compound  space group  case  theory  electron effective mass m* [m_e]
Cd2ZnTe3  Cmc21  -  EV93  0.11
CTe2  Pbcn  at 0.5 GPa  rVV10  0.53
C4H5N3  Cmc21  -  r2SCAN+rVV10  2.50
NpPbBO6  C2  -  r2SCAN  45.00